Calculated properties

With r²SCAN+U, we obtain for low-temperature clinopyroxene LiCrSi₂O₆ an electron mass (at 18° from the normal to the bc plane) of 5.7 m_e, an electron mass (along b) of 6.0 m_e and an electron mass (at 18° from c) of 29 m_e.